Simulation summary

1. C10H12Cl2CuO6 [C2/c]: r²SCAN+rVV10 G 10.4 GPa, modulus of elasticity in tension 27.2 GPa, transverse contraction ratio 0.32, calculated density 1.96 g/cc, B 17.2 GPa, universal anisotropy 14
2. Dy2Co2Ga [Immm]: r2SCAN meta-GGA G 35 GPa, modulus of elasticity in tension 93 GPa